Q: What does HSE06 give for C15H8O7S [P-1]?
A: The calculated lowest direct bandgap is 2.27 eV and the calculated band gap with SOC is 2.22 eV.

Q: What does GW (G0W0@r²SCAN) give for CaBi6V4O20 [P-1]?
A: The calculated lowest direct bandgap is 4.56 eV, the quasiparticle weight at the valence band maximum is 0.76, the renormalisation factor Z at the conduction-band minimum is 0.74, the calculated band gap with SOC is 4.31 eV and the calculated minimum direct band gap with spin-orbit coupling is 4.39 eV.